Calculated properties

At the r2SCAN level, ZrTi2Ru3 [P4/mmm, no. 123] shows an imaginary part of the dielectric constant due to interband transitions at 3 eV of 28 and an imaginary part of the dielectric constant due to interband transitions at 5 eV of 16.